DFT-r2SCAN predicts that Al8Ir2Ti [Immm, orthorhombic] has an absorptive part of the interband relative permittivity at 0.5 eV of 33, an absorptive part of the interband relative permittivity at 0.75 eV of 26, an absorptive part of the interband relative permittivity at 1 eV of 18, an absorptive part of the interband relative permittivity at 1.25 eV of 15, an absorptive part of the interband relative permittivity at 1.5 eV of 22 and an absorptive part of the interband relative permittivity at 2 eV of 20.
DFT-r2SCAN gives WBaF8 [P2_12_12_1, orthorhombic] a volume of 14.5 A^3/atom.
r2SCAN+U gives AlIn2FeO6 [R3, rhombohedral] an energy above the ground-state hull of 60 meV/atom and a density of 6.27 g/cm³.
optB88-vdW gives Tl2SeI4 [I4/mmm, tetragonal] (remark: without LO-TO splitting) a top zone-centre optical mode of 137 1/cm.
DFT-HSE06 predicts that Cu2InAlSe2S2 [P1] has an ε_∞ of 6.67, a n of 2.58, a Δn of 0.039, a normal-incidence reflectivity from ε_∞ of 0.195 and an electronic polarizability α_e of 26.6 Å³ per formula unit.
DFT-r2SCAN predicts that Ru2CoCr [P4/mmm, tetragonal] has an abs(C_Q) for Co of 24.5 MHz, a highest nuclear quadrupole resonance frequency of cobalt of 5.25 MHz, a V_zz at the Ru nucleus of 3.04 ×10²¹ V/m², an EFG asymmetry parameter η at the Ru site of 0.41, an abs(C_Q) for Ru of 33.8 MHz and a highest nuclear quadrupole resonance frequency of ruthenium of 9.83 MHz.
DFT-r2SCAN gives Fe11MoLa [Imm2, orthorhombic] a Fe 3d orbital occupancy per atom of 6.7 and an iron 3d band centre (filled states only, Fermi level at zero) of -2.51 eV.
DFT-r2SCAN gives Ag4Pd2Sr3 [C2/m, monoclinic] a C44 of 18.4 GPa, a C55 of 19.2 GPa, a C66 of 18.2 GPa, a C15 of -10.7 GPa, a C25 of -17.2 GPa and a C35 of -12.5 GPa.
a hydrogen-like model (on r2SCAN+rVV10's band mass) predicts that a polonium atom occupying an arsenic lattice site (Po_As) in β-As2Te3 (remark: a hydrogen-like estimate) has an E_C − E_D (DD-RSH-CAM) of 0.00 eV and a DD-RSH-CAM energy separation between the deepest defect level and the nearer of the VBM and CBM of 0.00 eV.
DFT-HSE06 predicts that F on O's site in GaAl7O12 [R-3] (site 18f at 0.0 0.16 0.25) (remark: further charges may be stable) has an E(+1/-1) - E_VBM of 6.68 eV and an E_CBM - E(+1/-1) of 0.77 eV.
r2SCAN+rVV10 shifted to the HSE06 gap predicts that Nb4AlTe8 [R3m, rhombohedral] has a theoretical onset energy in excess of the band gap E_g of 0.21 eV, an energy at which direct absorption first reaches 10 per micrometre of 1.02 eV, an absorption coefficient at 589 nm from direct transitions of 20 per μm and a photovoltaic efficiency limit of a 0.5 μm film from direct optical transitions of 21.0 %.
HSE06+SOC gives hole transport in plumboselite (Pb3O5Se) a S at carrier concentration 1e+18 cm⁻³ and T = 300 K of 601 μV K⁻¹, a S at carrier concentration 1e+19 cm⁻³ and T = 300 K of 404 μV K⁻¹, a S at carrier concentration 1e+20 cm⁻³ and T = 300 K of 217 μV K⁻¹ and a S at carrier concentration 1e+21 cm⁻³ and T = 300 K of 80 μV K⁻¹.
r2SCAN+U gives Cu2K4Cs2O5 [C2, monoclinic] an energy above the ground-state hull of 24 meV/atom and a density of 3.90 g/cm³.
full matrix elements in PBEsol, on HSE06's bands gives AlZn2CuTe4 [I-42m, tetragonal] an electron mobility μ_e (full matrix elements) of 1300 cm²/(V s).
PBE0 gives the complex formed by a calcium atom occupying a zirconium lattice site and a magnesium atom occupying a zirconium lattice site (Ca_Zr–Mg_Zr) in monoclinic ZrO2 (remark: the host may rearrange around Ca_Zr–Mg_Zr(0); the host may rearrange around Ca_Zr(0)) a binding energy for Ca_Zr⁰ + Mg_Zr⁰ → (Ca_Zr-Mg_Zr)⁰ (energy released on pairing) of 0.85 eV.
DFT-r2SCAN predicts that AlPtTiLi [F-43m, cubic] has a theoretical band-gap energy of 1.18 eV.